Calculated properties

Compound, Symmetry, Case, Theory, Remark, Photoluminescence linewidth at 300 K for recombination of a valence-band hole with the defect in charge state +1 [eV]
Al4C2SeS, I-4, "vacancy on the carbon sublattice (V_C), Wyckoff site 2a, x = 0, y = 0, z = 0", r2SCAN with HSE06 band edges, further charges may be stable, 0.41